Computed values

r2SCAN gives BiScO3 (#148) (remark: without LO-TO splitting) a top optical phonon of 575 cm⁻¹.
HSE06 predicts that TaTiC (#8) (constrained to the TaVC lattice) has a density of states within about 0.2 eV of the Fermi level of 0.379 states/eV per atom.
r2SCAN predicts that LaCo2SbN (#63) has an elastic constant (C11) of 197 GPa, an elastic constant (C12) of 83.2 GPa, an elastic constant (C13) of 107 GPa, an elastic constant (C22) of 200 GPa, an elastic constant (C23) of 50.7 GPa and an elastic constant (C33) of 187 GPa.
HSE06 gives Ti2GaN (#166) a density of states within about 0.2 eV of the Fermi level of 0.291 states/eV per atom and a mean Fermi velocity of 4.328 10⁵ m/s.